SbTe5 in P2/m by r2SCAN+rVV10 → net magnetic moment 0.00 μB per formula unit